dichlorophosphazene [#62] was studied in r2SCAN+D4, where its density equals 2.07 g cm⁻³. Experimentally, PNCl2 (orthorhombic, Pnma) has a density of 1.98 g/cm³. Within PBEsol, zinc-blende ZnSe [F-43m] (-0.8% biaxial strain in the (001) plane) is found to have a polycrystalline transverse sound velocity of 2.303 km s⁻¹ and a ΘD (elastic) of 273.2 K. Experiment gives unstrained ZnSe (F-43m) a transverse speed of sound of 2.46 km/s and a Debye temperature of 271 K. AlGeTe3 [#12] was studied in r2SCAN+D4, where its net magnetic moment μ equals 0.00 μ_B/atom. Within r2SCAN+D4, LiAlC2N4 [#58] is found to have a lowest optical phonon frequency of 51 cm-1, a top of the phonon spectrum at Γ with the LO–TO correction applied of 2327 cm-1, a summed width of the hyperbolic frequency windows of 551 cm-1 and a lowest polar phonon frequency of 64 cm-1. Within PBE, from the optical spectrum, YSiBr [P-3m1] (wavelength: 633, thickness: 10) is found to have a Drude plasma frequency of 3.76 eV. Within r2SCAN+rVV10, rubidium indium telluride (RbIn3Te4) [#124] is found to have a net magnetic moment μ of 0.00 μ_B/atom. Hg2Sb4O5Br4 [#14] was studied in r2SCAN with independent particles and HSE06's gap, where its ion-clamped dielectric constant within the independent-particle approximation (IPA) equals 4.56, its Abbe number equals 13.6, its variation of the optical absorption onset with polarisation equals 0.24 eV, its photovoltaic efficiency limit for an absorber thickness of 500 nm equals 1.4 % and its absorption coefficient at 589 nm equals 0.00 per μm. lead zirconium chloride (PbZrCl2) [#164] was studied in r2SCAN+rVV10, where its E_f equals -1.46 eV per atom. Within r2SCAN, CeFe6Pd9 [R-3m] is found to have a density of 10.07 g cm⁻³, an E_compound − E_competing phases of 75 meV/atom, an energy of cohesion of 4.53 eV per atom and a D(EF) of 0.47 per eV per atom. cesium platinum phosphide (CsPt6P2) [#139] was studied in r2SCAN, from the Fermi surface, where its average plasma frequency ωp equals 3.29 eV. BaCoN [Cmcm] (double counting: following, kelvin: 600) was studied in PBEsol+DMFT at 600 K, where its magnetic-ion PDOS normalized to the total DOS at the poorer DMFT gap edge (0 when the gap is absent or determined by a wide band) equals 0.0 %. ZnAcPO [#129] (temperature: 300) was studied in Boltzmann equation in PBEsol, where its mean κL at room temperature (BTE, PBEsol) equals 7.85 W/m-K.